Simulation summary

Formula  Method  Remark  Result
crystalline NbPd on amorphous ZrO2 with 7 O/nm² between them  r²SCAN  a learned potential made the glass  vacuum WF of the gate electrode with the dielectric removed 4.771 eV; unrelaxed work of separation 2.770 J m-2
Pt3Nb/Al2O3 gate stack  r²SCAN  a learned potential made the glass  vacuum WF of the gate electrode with the dielectric removed 4.68 eV; unrelaxed work of separation 1.80 J m-2
largely disordered IrZr/ZrO2 gate stack  r²SCAN  a learned potential made the glass  vacuum WF of the gate electrode with the dielectric removed 3.459 eV; unrelaxed work of separation 4.985 J m-2
crystalline Zr3ScN4/Al2O3 gate stack  r²SCAN  a learned potential made the glass  vacuum WF of the gate electrode with the dielectric removed 2.019 eV; unrelaxed work of separation 1.741 J m-2
crystalline Ta3NbC4 on amorphous HfO2  r²SCAN  a learned potential made the glass  vacuum WF of the gate electrode with the dielectric removed 3.570 eV; unrelaxed work of separation 2.036 J m-2
crystalline TaN/ZrO2 gate stack  r²SCAN  a learned potential made the glass  vacuum WF of the gate electrode with the dielectric removed 4.876 eV; unrelaxed work of separation 1.493 J m-2
TaW/HfO2 gate stack  r²SCAN  a learned potential made the glass  vacuum WF of the gate electrode with the dielectric removed 4.08 eV; unrelaxed work of separation 3.50 J m-2
largely disordered Ag3Ru on amorphous Al2O3 with 7 O/nm² between them  r²SCAN  a learned potential made the glass  vacuum WF of the gate electrode with the dielectric removed 5.201 eV
crystalline MoRu on amorphous HfSiO4 with 4.5 O/nm² between them  r²SCAN  a learned potential made the glass  vacuum WF of the gate electrode with the dielectric removed 5.112 eV; unrelaxed work of separation 1.417 J m-2
Ni3Ir/ZrO2 gate stack  r²SCAN  a learned potential made the glass  vacuum WF of the gate electrode with the dielectric removed 4.435 eV; unrelaxed work of separation 2.123 J m-2
crystalline NbZr/Al2O3 gate stack  r²SCAN  a learned potential made the glass  vacuum WF of the gate electrode with the dielectric removed 3.990 eV; unrelaxed work of separation 3.629 J m-2
largely disordered CuNb on amorphous HfO2 with 2 O/nm² between them  r²SCAN  a learned potential made the glass  vacuum WF of the gate electrode with the dielectric removed 4.239 eV; unrelaxed work of separation 3.238 J m-2
crystalline AlMo/Al2O3 gate stack, interfacial oxygen 2 nm⁻²  r²SCAN  a learned potential made the glass  vacuum WF of the gate electrode with the dielectric removed 4.629 eV; unrelaxed work of separation 1.807 J m-2
crystalline Zr3Hf/ZrO2 gate stack, interfacial oxygen 4.5 nm⁻²  r²SCAN  a learned potential made the glass  vacuum WF of the gate electrode with the dielectric removed 3.742 eV; unrelaxed work of separation 4.045 J m-2
crystalline Mo3TaN4 on amorphous ZrO2  r²SCAN  a learned potential made the glass  vacuum WF of the gate electrode with the dielectric removed 3.662 eV; unrelaxed work of separation 2.378 J m-2
LaNi on amorphous Al2O3  r²SCAN  a learned potential made the glass  vacuum WF of the gate electrode with the dielectric removed 2.566 eV; unrelaxed work of separation 2.635 J m-2
CoNi/ZrO2 gate stack  r²SCAN  a learned potential made the glass  vacuum WF of the gate electrode with the dielectric removed 4.382 eV; unrelaxed work of separation 2.016 J m-2
Cr3Zr/HfO2 gate stack  r²SCAN  a learned potential made the glass  vacuum WF of the gate electrode with the dielectric removed 3.490 eV; unrelaxed work of separation 3.305 J m-2
MoSn on amorphous ZrO2  r²SCAN  a learned potential made the glass  vacuum WF of the gate electrode with the dielectric removed 4.403 eV; unrelaxed work of separation 0.438 J m-2
AlW/HfO2 gate stack  r²SCAN  a learned potential made the glass  vacuum WF of the gate electrode with the dielectric removed 4.27 eV; unrelaxed work of separation 2.20 J m-2
CdTa/ZrO2 gate stack  r²SCAN  a learned potential made the glass  vacuum WF of the gate electrode with the dielectric removed 3.884 eV; unrelaxed work of separation 1.034 J m-2